compound	symmetry	system	functional	result	experiment
MgCd₃Se₄ (magnesium cadmium selenide)	R3m, #160	-	PET-MAD-S 1.6 (machine-learned potential)	lattice thermal conductivity at 300 K, averaged over x, y and z 6.137 W/m-K; lattice thermal conductivity κ_⊥ (normal to c) at 300 K 6.886 W/m-K; average κ_L at 300 K (isotopically pure) 6.303 W/m-K	-
copper indium sulfide	R3m, #160	-	PET-OMat-S (machine-learned potential)	lattice thermal conductivity at 300 K, averaged over x, y and z 2.633 W/m-K; lattice thermal conductivity κ_⊥ (normal to c) at 300 K 3.447 W/m-K; lattice thermal conductivity κ_L along c at 300 K 1.005 W/m-K; average κ_L at 300 K (isotopically pure) 2.644 W/m-K	CuInS2 (chalcopyrite, I-42d): thermal conductivity = 0.037 W/(cm K)
BGaNP	P3m1, #156	-3.6% biaxial strain in the (0001) plane	PET-OMat-S (machine-learned potential)	lattice thermal conductivity at 300 K, averaged over x, y and z 146.1 W/m-K; lattice thermal conductivity κ_⊥ (normal to c) at 300 K 177.8 W/m-K; lattice thermal conductivity κ_L along c at 300 K 82.45 W/m-K; average κ_L at 300 K (isotopically pure) 157.7 W/m-K	-
B4 magnesium sulfide	-	-	DFT (PBEsol)	lattice thermal conductivity at 300 K, averaged over x, y and z 29.18 W/m-K; lattice thermal conductivity κ_⊥ (normal to c) at 300 K 28.73 W/m-K; lattice thermal conductivity κ_L along c at 300 K 30.07 W/m-K; average κ_L at 300 K (isotopically pure) 30.48 W/m-K	-